First-principles data

Ga₂GeTe [I-42d], magnesium substitutional on gallium, in the growth limit that most favours this defect; r2SCAN+rVV10 with HSE06 band edges; formation energy with the Fermi level at midgap: 1.12 eV
CuInSeS [Cc], cobalt substitutional on copper, in the growth limit that most favours this defect; r2SCAN with HSE06 band edges (remark: further charges may be stable); formation energy with the Fermi level at midgap: 0.07 eV
half-Heusler LaPdBi, vacancy on the bismuth sublattice, in the growth limit that most favours this defect; r2SCAN+rVV10 with HSE06 band edges (remark: further charges may be stable); formation energy with the Fermi level at midgap: 2.93 eV
CaTe₂O₅ [P2₁/c], carbon substitutional on oxygen, Wyckoff 4e, fractional coordinates (0.48, 0.61, 0.09), defect formation energy minimized over allowed chemical potentials; r2SCAN with HSE06 band edges (remark: further charges may be stable); formation energy with the Fermi level at midgap: 4.91 eV
GaAs (gallium monoarsenide), titanium interstitial, in the growth limit that most favours this defect; r2SCAN with HSE06 band edges (remark: further charges may be stable); formation energy with the Fermi level at midgap: 2.81 eV
In₃AsSe₃ [Cm], iodine substitutional on selenium, Wyckoff 2a (0.18, 0, 0.09), at the chemical potential limit that most favors the defect; r2SCAN+rVV10 with HSE06 band edges; formation energy with the Fermi level at midgap: 0.32 eV
HgCd3S4 [P-43m], Li on Cd's site, in the growth that favours it most; r2SCAN+rVV10 with HSE06 band edges; formation energy with the Fermi level at midgap: 0.46 eV
Si (elemental silicon), argon interstitial, in the growth limit that most favours this defect; r2SCAN with HSE06 band edges; formation energy with the Fermi level at midgap: 6.64 eV
Ca₃Zn₃Te₂O₁₂ [Ia-3d], zinc on the calcium site, in the growth limit that most favours this defect; r2SCAN with HSE06 band edges; formation energy with the Fermi level at midgap: 0.91 eV
ordered W₀.₅Mo₀.₅Se₂ [Cmm2], molybdenum on the tungsten site, in the growth limit that most favours this defect; r2SCAN+rVV10 with HSE06 band edges; formation energy with the Fermi level at midgap: -0.03 eV
Mg2SnSiP4 [I-4], Sn vacancy, in the growth that favours it most; r2SCAN with HSE06 band edges (remark: further charges may be stable); formation energy with the Fermi level at midgap: 2.98 eV
Ba2GeAs2 [P21/c], O on As's site, site 4e at 0.24 0.6 0.66, in the growth that favours it most; r2SCAN+rVV10 with HSE06 band edges; formation energy with the Fermi level at midgap: 1.37 eV
gamma-YPS, aluminum substitutional on silicon, in the growth limit that most favours this defect; r2SCAN with HSE06 band edges (remark: further charges may be stable); formation energy with the Fermi level at midgap: 0.15 eV
Y4Zr3O12 [P-1], Al on Zr's site, site 1a at 0 0 0, in the growth that favours it most; r2SCAN with HSE06 band edges (remark: further charges may be stable); formation energy with the Fermi level at midgap: 0.72 eV
Ca₃SiO [Imma], fluorine substitutional on oxygen, in the growth limit that most favours this defect; r2SCAN with HSE06 band edges; formation energy with the Fermi level at midgap: 0.55 eV
Sc₂Te₃ (scandium sesquitelluride) [Fddd], zirconium substitutional on scandium, at (0.12, 0.12, 0.04), Wyckoff 16g, synthesis conditions most conducive to this defect; r2SCAN+rVV10 with HSE06 band edges; formation energy with the Fermi level at midgap: 0.08 eV
InAsS₃ [Pnma], selenium substitutional on arsenic, in the growth limit that most favours this defect; r2SCAN+rVV10 with HSE06 band edges; formation energy with the Fermi level at midgap: 0.79 eV
Sr2(CN2)Cl2 [C2/m], Cl on N's site, in the growth that favours it most; r2SCAN with HSE06 band edges (remark: further charges may be stable); formation energy with the Fermi level at midgap: 2.53 eV
ordered Mg₀.₇₅Zn₀.₂₅O [Cmmm], native oxygen interstitial, in the growth limit that most favours this defect; r2SCAN with HSE06 band edges; formation energy with the Fermi level at midgap: 3.56 eV
BiAl₂S₄ [P4/nnc], selenium substitutional on sulfur, in the growth limit that most favours this defect; r2SCAN with HSE06 band edges (remark: further charges may be stable); formation energy with the Fermi level at midgap: 0.02 eV
B₄C (tetraboron carbide) [Cm], nitrogen substitutional on carbon, Wyckoff 2a (0.57, 0, 0.92), at the chemical potential limit that most favors the defect; r2SCAN with HSE06 band edges; formation energy with the Fermi level at midgap: 1.66 eV
ordered In₀.₅Al₀.₅Sb [R3m], magnesium substitutional on indium, in the growth limit that most favours this defect; r2SCAN+rVV10 with HSE06 band edges; formation energy with the Fermi level at midgap: 0.15 eV
TlAlSiO₄ [Pnma], native oxygen interstitial, in the growth limit that most favours this defect; r2SCAN with HSE06 band edges; formation energy with the Fermi level at midgap: 2.87 eV
RhTe₆I₃ [R-3c], vacancy on the tellurium sublattice, in equilibrium with the competing phases the host would decompose into; r2SCAN+rVV10 with HSE06 band edges (remark: further charges may be stable); formation energy with the Fermi level at midgap: 1.16 eV
SbAsSe₃ [Pnma], hydrogen interstitial, in the growth limit that most favours this defect; r2SCAN+rVV10 with HSE06 band edges; formation energy with the Fermi level at midgap: 1.19 eV
ordered Cs₀.₄Rb₀.₆Br [C2/m], native rubidium interstitial, in the growth limit that most favours this defect; r2SCAN+rVV10 with HSE06 band edges; formation energy with the Fermi level at midgap: -0.97 eV
Cu2HgSiSe4 [Pmn21], Cr on Cu's site, in the growth that favours it most; r2SCAN with HSE06 band edges; formation energy with the Fermi level at midgap: 1.28 eV
AgMgGaSe₃ [Cm], vanadium substitutional on magnesium, in the growth limit that most favours this defect; r2SCAN+rVV10 with HSE06 band edges; formation energy with the Fermi level at midgap: 1.12 eV
Hg₂ZnS₃ [Cmc2₁], nitrogen substitutional on sulfur, Wyckoff 4a (0, 0.36, 0.85), at the chemical potential limit that most favors the defect; r2SCAN with HSE06 band edges; formation energy with the Fermi level at midgap: 3.84 eV
MgGa₂SiAs₄ [I-42m], gallium on the magnesium site, in the growth limit that most favours this defect; r2SCAN with HSE06 band edges; formation energy with the Fermi level at midgap: 0.11 eV
paracostibite (cobalt sulfoantimonide), vacancy on the antimony sublattice, in the growth limit that most favours this defect; r2SCAN with HSE06 band edges (remark: further charges may be stable); formation energy with the Fermi level at midgap: 1.87 eV
Ca₃In₂Si₃O₁₂ garnet, vacancy on the indium sublattice, in the growth limit that most favours this defect; r2SCAN with HSE06 band edges; formation energy with the Fermi level at midgap: 3.93 eV